DFT results

## fluorite-type NiSi2 (111)/wurtz-stannite AgCd2GaS4 (100)
r2SCAN+rVV10 results
shortest nearest-neighbor distance across the interface: 2.19 Å
interface dipole potential: 0.16 eV

## B2 ErMg (100)/perovskite LaRhO3 (100)
r2SCAN+rVV10 results
shortest nearest-neighbor distance across the interface: 2.11 Å
interface dipole potential: -1.37 eV